First-principles data

We ran r²SCAN on MnZn6Al in P4/mmm and found that its mean net atomic charge of Mn from Bader analysis is 0.46 e, its mean net atomic charge of Zn from Bader analysis is -0.22 e and its mean net atomic charge of Al from Bader analysis is 0.86 e.
We ran r²SCAN on CuZn₄Ga in I4/mcm and found that its mean net atomic charge of Cu from Bader analysis is -0.42 e, its mean net atomic charge of Zn from Bader analysis is 0.10 e and its mean net atomic charge of Ga from Bader analysis is 0.01 e.
We ran r²SCAN on La₂Ni₅B₄ in C2/m and found that its mean net atomic charge of La from Bader analysis is 1.49 e, its mean net atomic charge of Ni from Bader analysis is -0.20 e and its mean net atomic charge of B from Bader analysis is -0.49 e.
When HoCo₆Ge₆ in P6/mmm is calculated with r²SCAN, the mean net atomic charge of Ho from Bader analysis is 1.54 e, the mean net atomic charge of Co from Bader analysis is -0.14 e and the mean net atomic charge of Ge from Bader analysis is -0.11 e.
We ran r²SCAN on CuScS₂ in R3m and found that its mean net atomic charge of Cu from Bader analysis is 0.53 e, its mean net atomic charge of Sc from Bader analysis is 1.82 e and its mean net atomic charge of S from Bader analysis is -1.18 e.
When VCoIrZn in F4̄3m is calculated with r²SCAN, the mean net atomic charge of V from Bader analysis is 1.23 e, the mean net atomic charge of Co from Bader analysis is -0.07 e, the mean net atomic charge of Ir from Bader analysis is -1.47 e and the mean net atomic charge of Zn from Bader analysis is 0.31 e.
We ran r²SCAN+rVV10 on C₂H₁₆N₂Na₄O₁₆P₄Zn in P1̄ and found that its mean net atomic charge of H from Bader analysis is 0.52 e.
We ran r²SCAN+rVV10 on Pb₇Sb₈S₁₉ in C2/c and found that its mean net atomic charge of Pb from Bader analysis is 1.10 e, its mean net atomic charge of Sb from Bader analysis is 1.22 e and its mean net atomic charge of S from Bader analysis is -0.92 e.
When Hf₂ZrCoIr₂Al₃ in Amm2 is calculated with r²SCAN, the mean net atomic charge of Hf from Bader analysis is 1.65 e, the mean net atomic charge of Zr from Bader analysis is 1.61 e, the mean net atomic charge of Co from Bader analysis is -3.01 e, the mean net atomic charge of Ir from Bader analysis is -2.99 e and the mean net atomic charge of Al from Bader analysis is 1.37 e.
We ran r²SCAN on Ba₂In₂Sn₇ in C2/m and found that its mean net atomic charge of Ba from Bader analysis is 1.22 e, its mean net atomic charge of In from Bader analysis is -0.01 e and its mean net atomic charge of Sn from Bader analysis is -0.34 e.
We ran r²SCAN+rVV10 on C₁₆H₁₂N₈Zn in C2/c and found that its mean net atomic charge of Zn from Bader analysis is 1.38 e, its mean net atomic charge of C from Bader analysis is 0.57 e, its mean net atomic charge of N from Bader analysis is -1.42 e and its mean net atomic charge of H from Bader analysis is 0.07 e.
When NaAl(SO₄)₂ (sodium aluminum sulfate) in C2/m is calculated with r²SCAN, the mean net atomic charge of Na from Bader analysis is 0.92 e, the mean net atomic charge of Al from Bader analysis is 2.63 e, the mean net atomic charge of S from Bader analysis is 4.14 e and the mean net atomic charge of O from Bader analysis is -1.48 e.
When YNb3(PO4)6 in R3 is calculated with r²SCAN, the mean net atomic charge of Y from Bader analysis is 2.39 e, the mean net atomic charge of Nb from Bader analysis is 3.03 e, the mean net atomic charge of P from Bader analysis is 3.91 e and the mean net atomic charge of O from Bader analysis is -1.46 e.
We ran r²SCAN on Ag₅BiO₄ in P2₁/c and found that its mean net atomic charge of Ag from Bader analysis is 0.50 e, its mean net atomic charge of Bi from Bader analysis is 1.88 e and its mean net atomic charge of O from Bader analysis is -1.10 e.
We ran r²SCAN+rVV10 on Au(AsF₆)F in P2₁/c and found that its mean net atomic charge of Au from Bader analysis is 1.30 e, its mean net atomic charge of As from Bader analysis is 3.25 e and its mean net atomic charge of F from Bader analysis is -0.65 e.
When Ba₃Sb₂Se₇ in C2/c is calculated with r²SCAN+rVV10, the mean net atomic charge of Ba from Bader analysis is 1.46 e, the mean net atomic charge of Sb from Bader analysis is 0.91 e and the mean net atomic charge of Se from Bader analysis is -0.89 e.
When ScCoSi₃ in I4mm is calculated with r²SCAN, the mean net atomic charge of Sc from Bader analysis is 1.61 e, the mean net atomic charge of Co from Bader analysis is -1.46 e and the mean net atomic charge of Si from Bader analysis is -0.05 e.
We ran r²SCAN+rVV10 on Ac2C2I in C2/c and found that its mean net atomic charge of Ac from Bader analysis is 1.72 e, its mean net atomic charge of C from Bader analysis is -1.30 e and its mean net atomic charge of I from Bader analysis is -0.84 e.
We ran r²SCAN on LaAg₂O₄ in C2/c and found that its mean net atomic charge of Ag from Bader analysis is 1.02 e, its mean net atomic charge of La from Bader analysis is 2.21 e and its mean net atomic charge of O from Bader analysis is -1.06 e.
When Ag₅AuF₈ in I4̄ is calculated with r²SCAN, the mean net atomic charge of Ag from Bader analysis is 0.79 e, the mean net atomic charge of Au from Bader analysis is 1.45 e and the mean net atomic charge of F from Bader analysis is -0.67 e.
We ran r²SCAN on Sc₁₂Co₅In in Immm and found that its mean net atomic charge of Co from Bader analysis is -2.17 e and its mean net atomic charge of In from Bader analysis is -2.54 e.
When Sr₂Pd₄In₃Sn in P4̄m2 is calculated with r²SCAN, the mean net atomic charge of Sr from Bader analysis is 1.43 e, the mean net atomic charge of Pd from Bader analysis is -0.93 e, the mean net atomic charge of In from Bader analysis is 0.26 e and the mean net atomic charge of Sn from Bader analysis is 0.09 e.
When La2IrAl3 in P63/mmc is calculated with r²SCAN, the mean net atomic charge of La from Bader analysis is 1.18 e, the mean net atomic charge of Ir from Bader analysis is -3.80 e and the mean net atomic charge of Al from Bader analysis is 0.48 e.
When Ni₈Sn₂Sb in Immm is calculated with r²SCAN, the mean net atomic charge of Ni from Bader analysis is -0.16 e, the mean net atomic charge of Sn from Bader analysis is 0.50 e and the mean net atomic charge of Sb from Bader analysis is 0.28 e.
When C₁₉H₁₆FeOS in P1 is calculated with r²SCAN+rVV10, the mean net atomic charge of Fe from Bader analysis is 0.83 e, the mean net atomic charge of H from Bader analysis is 0.07 e, the mean net atomic charge of C from Bader analysis is -0.05 e, the mean net atomic charge of O from Bader analysis is -1.16 e and the mean net atomic charge of S from Bader analysis is 0.24 e.
We ran r²SCAN on antiperovskite Nd3InN in Pm-3m and found that its mean net atomic charge of Nd from Bader analysis is 1.30 e, its mean net atomic charge of In from Bader analysis is -1.98 e and its mean net atomic charge of N from Bader analysis is -1.92 e.
When BiTeO₄F in C2/m is calculated with r²SCAN, the mean net atomic charge of Bi from Bader analysis is 2.24 e, the mean net atomic charge of Te from Bader analysis is 3.21 e, the mean net atomic charge of O from Bader analysis is -1.17 e and the mean net atomic charge of F from Bader analysis is -0.75 e.
We ran r²SCAN on Ba₂SrNbO₆ in P2₁/c and found that its mean net atomic charge of Ba from Bader analysis is 1.59 e, its mean net atomic charge of Sr from Bader analysis is 1.59 e, its mean net atomic charge of Nb from Bader analysis is 2.86 e and its mean net atomic charge of O from Bader analysis is -1.27 e.
When KFeTi₂O₆ in C2/c is calculated with r²SCAN+U, the mean net atomic charge of K from Bader analysis is 0.87 e, the mean net atomic charge of Fe from Bader analysis is 1.87 e, the mean net atomic charge of Ti from Bader analysis is 2.33 e and the mean net atomic charge of O from Bader analysis is -1.23 e.
We ran r²SCAN+U on HfV₂O₆ in Cm and found that its mean net atomic charge of Hf from Bader analysis is 2.79 e, its mean net atomic charge of V from Bader analysis is 2.21 e and its mean net atomic charge of O from Bader analysis is -1.20 e.
We ran r²SCAN on TiNb₂Bi in Cmcm and found that its mean net atomic charge of Ti from Bader analysis is 0.99 e, its mean net atomic charge of Nb from Bader analysis is 0.10 e and its mean net atomic charge of Bi from Bader analysis is -1.18 e.
We ran r²SCAN on FeAl₆Ge₂ in P6̄2m and found that its mean net atomic charge of Fe from Bader analysis is -4.23 e, its mean net atomic charge of Al from Bader analysis is 1.45 e and its mean net atomic charge of Ge from Bader analysis is -2.24 e.